Li3La6ZnIn3Se16 [R3c] was studied in r2SCANh, where its conventional cell volume (hexagonal axes) equals 4599 Å³ and its number of atoms in the cell equals 174.
Within r2SCAN, ZrSi2 [Cmcm] is found to have a unit cell volume of 201.0 Å³ and a number of formula units Z of 4.
In3GaAs3P [Amm2] was studied in PBEsol, where its volume of the conventional unit cell equals 417.3 Å³ and its number of atoms in the cell equals 16.
MgCuO2 [P-6m2] was studied in LDA, where its volume of the unit cell equals 42.50 Å³, its number of formula units Z equals 1 and its volume per atom equals 10.63 Å³.
LaInSeS2 [Pnma] was studied in r2SCAN+rVV10, where its unit cell volume (20 atoms) equals 489.4 Å³.
Cu4ZnSn [P-1] was studied in PBEsol (remark: doubtful: it relaxed to a cell whose proportions differ from the given one's by over 8%), where its conventional cell volume equals 81.12 Å³ and its number of formula units Z equals 1.
Within r2SCAN, Sr2IrGe [Amm2] is found to have a volume of the unit cell (8 atoms) of 224.9 Å³ and a volume per atom of 28.12 Å³.
Within PET-OMat-S (machine-learned potential), InBPSb [P3m1] is found to have a cell volume (Z = 1) of 89.10 Å³.